Simulation summary

r2SCAN+rVV10 run on RbNiO2 (space group Cmcm, No. 63) finished: unit cell volume (Z = 4) = 300.6 Å³
GGA-PBEsol run on Hf2ZrNbN4 (space group Cmmm, No. 65) finished: unit cell volume (16 atoms) = 180.2 Å³
GGA-PBE run on Ti2Ni2GeSi3 (space group Pm, No. 6) finished: unit cell volume (8 atoms) = 112.9 Å³
GGA-PBEsol run on Hf3C (space group Immm, No. 71) finished: unit cell volume (Z = 2) = 142.4 Å³
DFT-LDA run on Sn2S3 (space group C2/m) finished: unit cell volume (10 atoms) = 218.4 Å³
rev-vdW-DF2 run on GaCCl (space group P-3m1) finished: unit cell volume (6 atoms) = 92.91 Å³
HSE06+D3 run on AgNCO (space group P21/m) finished: unit cell volume = 127.8 Å³, number of formula units Z = 2, volume per atom = 15.97 Å³
r²SCAN run on Pb4O(BO3)(PO4) (space group P2_1/c, No. 14) finished: unit cell volume = 859.0 Å³, number of formula units Z = 4
r2SCAN+rVV10 run on Tl2BrF3 (space group C2/m, No. 12) finished: unit cell volume (24 atoms) = 516.0 Å³, volume per atom = 21.50 Å³
PET-OMat-S (machine-learned potential) run on HfTi7Si8 (space group Pm, No. 6) finished: unit cell volume = 244.1 Å³, number of formula units Z = 1
HSE06+D3(BJ) run on InGaSeTe (space group P-6m2) finished: unit cell volume = 225.3 Å³, number of formula units Z = 2, volume per atom = 28.16 Å³
r2SCAN+U run on Sr5La2Mn2O10 (space group I4/mmm, No. 139) finished: unit cell volume (Z = 2) = 594.7 Å³
DFT-LDA run on TaPt7 (space group C2/m, No. 12) finished: unit cell volume (Z = 2) = 237.6 Å³
r²SCAN run on YInSe3 (space group P21/m) finished: unit cell volume = 310.0 Å³, number of atoms in the cell = 10, volume per atom = 31.00 Å³
r²SCAN run on Ca3Hg (space group Pnma, No. 62) finished: unit cell volume (16 atoms) = 561.6 Å³
GGA-PBEsol run on TaMoIr2Co4 (space group Cmmm, No. 65) finished: unit cell volume = 199.5 Å³, number of formula units Z = 2, volume per atom = 12.47 Å³